First-principles data

We ran r2SCAN meta-GGA on MgAuF5 (space group P-1) and found that its distance to the convex hull is 17 meV atom⁻¹, its cohesive energy is 3.67 eV/atom, its density ρ is 5.50 g/cm^3 and its DFT+SOC formation energy is -2.329 eV/atom.
We ran r2SCAN+rVV10 on AcTeF (space group P6₃/mmc) and found that its distance to the convex hull is 0.0 meV atom⁻¹, its cohesive energy is 5.58 eV/atom, its density ρ is 7.89 g/cm^3 and its DFT+SOC formation energy is -3.166 eV/atom.
When Mn₅Ti₃O₁₆ (space group Cm) is calculated with r2SCAN+U, the distance to the convex hull is 86 meV atom⁻¹ and the density ρ is 4.42 g/cm^3.
We ran r2SCAN meta-GGA on Tl2Ba(CO3)2 (space group R-3m) and found that its distance to the convex hull is 52 meV atom⁻¹, its cohesive energy is 5.23 eV/atom, its density ρ is 5.85 g/cm^3 and its DFT+SOC formation energy is -1.697 eV/atom.
In experiments on Zn0.5Mn0.5Se (alloy, wurtzite, P63mc), the density is 4.7869 g/cm³ (X-ray density, X-ray diffraction). We ran r2SCAN meta-GGA on ZnMnSe₂ (space group R3m) and found that its distance to the convex hull is 14 meV atom⁻¹, its cohesive energy is 3.32 eV/atom and its density ρ is 4.84 g/cm^3.
We ran r2SCAN meta-GGA on Sr₂BiSbO₆ (space group Pn3̄) and found that its distance to the convex hull is 41 meV atom⁻¹, its cohesive energy is 4.75 eV/atom, its density ρ is 6.71 g/cm^3 and its DFT+SOC formation energy is -2.144 eV/atom.
We ran r2SCAN+U on Ca₂CoSi₂O₇ (space group P4̄2₁m) and found that its distance to the convex hull is 15 meV atom⁻¹ and its density ρ is 3.33 g/cm^3.
When AgTaMoO₆ (space group P3̄1c) is calculated with r2SCAN meta-GGA, the distance to the convex hull is 95 meV atom⁻¹, the cohesive energy is 5.81 eV/atom, the density ρ is 6.83 g/cm^3 and the DFT+SOC formation energy is -2.086 eV/atom.
When Y₂GeBr₂ (space group R3̄m) is calculated with r2SCAN+rVV10, the distance to the convex hull is 0.0 meV atom⁻¹, the cohesive energy is 4.84 eV/atom and the density ρ is 4.75 g/cm^3.
When KAcSnS3 (space group P21/m) is calculated with r2SCAN+rVV10, the distance to the convex hull is 84 meV atom⁻¹, the cohesive energy is 4.47 eV/atom, the density ρ is 4.14 g/cm^3 and the DFT+SOC formation energy is -1.551 eV/atom.
When RaHg2F8 (space group I422) is calculated with r2SCAN meta-GGA, the distance to the convex hull is 22 meV atom⁻¹, the cohesive energy is 2.89 eV/atom, the density ρ is 6.21 g/cm^3 and the DFT+SOC formation energy is -2.046 eV/atom.
Measurements on NaMgF3 (neighborite, perovskite type, Pcmn, Pnma) find a density of 3.058 g/cm³ (X-ray density). When NaMgF₃ (sodium magnesium fluoride) (space group Cmcm) is calculated with r2SCAN meta-GGA, the distance to the convex hull is 28 meV atom⁻¹, the cohesive energy is 4.57 eV/atom and the density ρ is 3.18 g/cm^3.
Experiment gives Li7MnN4 (cubic, CaF2-type superstructure, P-43n) a density of 2.42 g/cm³ (X-ray diffraction). When Li₇MnN₄ (space group P4₂/nmc) is calculated with r2SCAN meta-GGA, the distance to the convex hull is 0.0 meV atom⁻¹, the cohesive energy is 3.46 eV/atom and the density ρ is 2.48 g/cm^3.
We ran r2SCAN+U on Ca₃Fe₂Ga₂O₁₀ (space group Pc) and found that its distance to the convex hull is 95 meV atom⁻¹ and its density ρ is 4.18 g/cm^3.
When Rb₆IF₁₂ (space group R3̄) is calculated with r2SCAN meta-GGA, the distance to the convex hull is 112 meV atom⁻¹, the cohesive energy is 3.18 eV/atom, the density ρ is 3.07 g/cm^3 and the DFT+SOC formation energy is -2.315 eV/atom.
When NaLiMnTe₂ (space group P3m1) is calculated with r2SCAN+rVV10, the distance to the convex hull is 0.0 meV atom⁻¹, the cohesive energy is 3.18 eV/atom, the density ρ is 4.24 g/cm^3 and the DFT+SOC formation energy is -0.929 eV/atom.
When CsNbS₆ (space group Cc) is calculated with r2SCAN+rVV10, the distance to the convex hull is 4 meV atom⁻¹, the cohesive energy is 4.10 eV/atom and the density ρ is 3.25 g/cm^3.
When Ca7NbSi4O17F (Pc) is measured, the density is 3.32 g/cm³ (niocalite, measured specific gravity, natural crystal). We ran r2SCAN meta-GGA on Ca7NbSi4O17F (space group Pc) and found that its distance to the convex hull is 0.0 meV atom⁻¹, its cohesive energy is 6.31 eV/atom and its density ρ is 3.29 g/cm^3.
We ran r2SCAN meta-GGA on Ca₈AgIn₂ (space group C2/m) and found that its distance to the convex hull is 26 meV atom⁻¹, its cohesive energy is 2.53 eV/atom and its density ρ is 3.01 g/cm^3.
We ran r2SCAN meta-GGA on La₄FeGe (space group P1̄) and found that its distance to the convex hull is 118 meV atom⁻¹, its cohesive energy is 4.31 eV/atom and its density ρ is 6.34 g/cm^3.
We ran r2SCAN meta-GGA on Rb₂PtUO₆ (space group Fm3̄m) and found that its distance to the convex hull is 42 meV atom⁻¹, its cohesive energy is 5.10 eV/atom, its density ρ is 8.30 g/cm^3 and its DFT+SOC formation energy is -2.176 eV/atom.
We ran r2SCAN+rVV10 on Rb₃BiNp₂Se₆ (space group C2/m) and found that its distance to the convex hull is 0.0 meV atom⁻¹, its cohesive energy is 4.09 eV/atom, its density ρ is 6.12 g/cm^3 and its DFT+SOC formation energy is -1.441 eV/atom.
We ran r2SCAN+rVV10 on BaBSe₃ (space group P2₁/c) and found that its distance to the convex hull is 59 meV atom⁻¹, its cohesive energy is 4.38 eV/atom and its density ρ is 4.73 g/cm^3.
When Mg2Sn2As3P (space group C2) is calculated with r2SCAN+rVV10, the distance to the convex hull is 2 meV atom⁻¹, the cohesive energy is 3.31 eV/atom, the density ρ is 4.21 g/cm^3 and the DFT+SOC formation energy is -0.400 eV/atom.